1. Cu$_{2}$GaBSe$_{4}$ (I$\bar{4}$): r2SCAN largest linear electro-optic coefficient 3.15 pm/V, (n³r)_max 85.3 pm/V, highest n³r normalized by the relative permittivity in the field direction 7.83 pm/V
2. SmPS4 (I41/acd): r2SCAN valence-band separation E$_{v1}$ − E$_{v2}$ 0.00 eV
3. Ho$_{11}$In$_{6}$Ge$_{4}$ (I4/mmm): r2SCAN minimum Ho–Ge interatomic distance 2.80 Å, distance between nearest indium atoms 2.93 Å, minimum Ho–In interatomic distance 3.05 Å
4. monoclinic Ga$_{2}$O$_{3}$, arsenic in an interstitial position (As$_{i}$): HSE06 (remark: further charges may be stable) (5+/3+) defect level above the top of the valence band 2.01 eV, (5+/3+) defect level below the bottom of the conduction band 2.19 eV, (3+/+) defect level above the top of the valence band 2.83 eV, (3+/+) defect level below the bottom of the conduction band 1.38 eV
5. Ta$_{2}$Pd$_{3}$Se$_{8}$ (Pbam), tungsten substituting for tantalum (W$_{Ta}$): r²SCAN with HSE06 band edges no. of unpaired e⁻ (charge +1) 0.00, no. of unpaired e⁻ (charge 0) 1
6. Ni$_{3}$Cu$_{2}$ (R$\bar{3}$m): r2SCAN width of the photon-energy range with hyperbolic dispersion 0.00 eV, mean imaginary part of the interband dielectric function from 800 to 2500 nm 50
7. Ta$_{3}$PdAg (I4mm): r2SCAN imaginary part of the dielectric constant due to interband transitions at 3 eV 19, imaginary part of the dielectric constant due to interband transitions at 5 eV 10
8. Mg$_{0.514}$Cd$_{0.486}$Te (F$\bar{4}$3m), random substitutional alloy: HSE06 calculated band gap including spin-orbit coupling 2.14 eV, calculated E$_{g}$ bowing factor 0.29 eV
9. Pd5Pt2Zn4 (C2/m): r2SCAN unscreened plasma energy of the conduction electrons 4.86 eV, smallest principal Drude plasma energy ħω_p 4.02 eV, plasmonic figure of merit −ε′/ε″ at 633 nm 0.44, absorptance averaged over the solar spectrum in the opaque limit 34 %, VLT (10 nm film) 27 %, width of the photon-energy range with hyperbolic dispersion 0.00 eV
10. ZnS$_{2}$ (Pa$\bar{3}$), on the r2SCAN structure: PBE0 calculated band-gap energy 3.19 eV; vs observed: band gap 2.7 eV
11. YNiRuGa$_{2}$ (I$\bar{4}$m2): r2SCAN plasma energy ħω_p 4.08 eV, rms Fermi velocity ⟨v_F²⟩^(1/2) 4.60 ×10⁵ m/s, ρ·λ 14.2 ×10⁻¹⁶ Ω m², lowest free-carrier plasma energy 3.80 eV, ħω_p (max) 4.59 eV, resistivity–mean free path product along the best axis 11.4 ×10⁻¹⁶ Ω m²
12. TlGdZnSe$_{3}$ (Cmcm): r²SCAN+rVV10 m*$_{DOS}$ (electrons) 2.3 m0, effective conduction band density of states (300 K) 8.9e+19 cm^-3, gap to the next-higher conduction band in the same spin channel 0.00 eV, m$_{h}$* 0.78 m0, hole DOS mass m$_{dh}$ 1.3 m0, effective density of states in the valence band at 300 K 3.5e+19 cm^-3
13. BaSn$_{3}$Te$_{4}$ (Cmmm), hole carriers: HSE06 with spin–orbit coupling 900 K Seebeck coefficient when doped to 1e+18 carriers per cubic centimeter 102 μV/K, 900 K Seebeck coefficient when doped to 1e+19 carriers per cubic centimeter 371 μV/K, 900 K Seebeck coefficient when doped to 1e+20 carriers per cubic centimeter 245 μV/K, 900 K Seebeck coefficient when doped to 1e+21 carriers per cubic centimeter 117 μV/K
14. Sr$_{2}$Ir$_{3}$As$_{4}$ (Fmmm): r2SCAN maximum ρλ over the transport axes 31.6 ×10⁻¹⁶ Ω m²
15. Ca3(BO3)As (P63/mmc), at 600 K: r2SCAN wavenumber below which modes carry 50% of the heat in a polycrystal with 100 nm grains 79 cm⁻¹, wavenumber below which modes carry 90% of the heat in a polycrystal with 100 nm grains 219 cm⁻¹
16. Nb$_{2}$CrSi$_{2}$ (P4/mbm): r2SCAN EFG tensor eigenvalue V$_{zz}$ for Nb 1.59 ×10²¹ V/m², EFG asymmetry parameter η at the Nb site 0.89, Nb quadrupolar coupling constant C$_{Q}$ (absolute value) 12.3 MHz, highest Nb NQR frequency 1.91 MHz, EFG tensor eigenvalue V$_{zz}$ for Cr -2.46 ×10²¹ V/m², EFG asymmetry parameter η at the Cr site 0.00
17. Cd$_{5}$OTe$_{4}$ (I$\bar{4}$m2): r2SCAN theoretical density 6.020 g/cm³, average nearest-neighbor distance ⟨d$_{NN}$⟩ 2.668 Å, a-axis length 4.485 Å, unit-cell parameter c 29.85 Å, average Te-site bond length (4 nearest neighbors) 2.823 Å
18. CsCeMnSe$_{3}$ (Cmcm): r²SCAN+rVV10 minimum Mn–Se interatomic distance 2.49 Å, minimum Ce–Se interatomic distance 2.98 Å, minimum Cs–Se interatomic distance 3.64 Å
19. Bi1 Ca2 Hf1 O6 (R3): r2SCAN G 61.6 GPa, tensile modulus 160 GPa, lateral contraction ratio ν 0.30, theoretical density 6.69 g/cm³, bulk modulus −V(∂P/∂V) 129 GPa, universal anisotropic index 0.17
20. chalcopyrite AgInS$_{2}$, (101)-oriented surface: r2SCAN surface formation energy 0.43 J/m2
21. MnNi$_{2}$InN (P4/mmm): r2SCAN (remark: doubtful) average volume per atom 12.0 Å^3/atom
22. Ti$_{2}$Zr$_{2}$N (P4/mmm): optB86b-vdW density of states within about 0.4 eV of the Fermi energy 0.983 states/eV per atom
23. Rb$_{2}$CaThO$_{4}$ (P2/m), +3.6% biaxial strain in the (010) plane: r2SCAN average volume per atom 19.5 Å^3/atom
24. Au (111)/monolayer GaTe junction: r²SCAN+rVV10 with HSE06 band edges (remark: this method failed a lab check: a barrier's change between two contacts, against spectra) n-SBH 0.644 eV, p-SBH 1.478 eV
25. NaZnP (P4/nmm): HSE06 clamped-ion dielectric permittivity ε(∞) 7.57, refraction index 2.75, refractive index anisotropy (Δn) 0.404, below-bandgap Fresnel reflectance 0.218, electronic polarisability 9.14 Å³ per formula unit
26. Ga3AlBSb5 (R3m), +1% biaxial strain in the (0001) plane: HSE06 calculated band-gap energy 0.00 eV
27. Ti$_{2}$PtPdGa$_{2}$ (P$\bar{6}$m2), at 12 GPa: r2SCAN lowest Γ-point phonon frequency excluding acoustic modes (imaginary reported as negative) 80.62 cm⁻¹
28. Ca$_{2}$Pd$_{3}$AgSn$_{4}$ (P$\bar{4}$m2): r2SCAN position of the reflectivity dip 410 nm, reflectance at the local minimum of the reflection spectrum 27 %
29. Pt$_{2}$GaSe$_{3}$ (P$\bar{3}$m1): r²SCAN+rVV10 occupied Se 4p band center relative to the Fermi level -4.49 eV
30. monoclinic Nb$_{2}$O$_{5}$ (100) covered by α-Ti$_{3}$SiC$_{2}$ (0001): r²SCAN+rVV10 d$_{min}$ (film–substrate) 1.93 Å, interface dipole Δ -0.17 eV
31. EuHgBr$_{2}$ (R$\bar{3}$m): r²SCAN+rVV10 m*$_{DOS}$ (electrons) 2.4 m0, effective conduction band density of states (300 K) 9.2e+19 cm^-3, gap to the next-higher conduction band in the same spin channel 0.50 eV, opposite-spin CB edge relative to the overall CB minimum 0.36 eV, m$_{h}$* 18 m0, hole DOS mass m$_{dh}$ 16 m0
32. amorphous Si$_{0.52}$Al$_{0.3}$Y$_{0.18}$O$_{1.76}$: r²SCAN+rVV10 (remark: a learned potential made the glass; this method failed its lab check; its conductivities tend to be low) thermal conductivity (Allen-Feldman, 100 K) 0.431 W/(m·K), thermal conductivity (Allen-Feldman, 150 K) 0.613 W/(m·K), thermal conductivity (Allen-Feldman, 200 K) 0.743 W/(m·K), thermal conductivity (Allen-Feldman, 250 K) 0.836 W/(m·K), thermal conductivity (Allen-Feldman, 400 K) 0.998 W/(m·K), thermal conductivity (Allen-Feldman, 500 K) 1.05 W/(m·K)